Simulation summary

According to r2SCAN, Ce2AcNpO8 (Pmmm) has a magnetic moment of 0.00 μB per atom.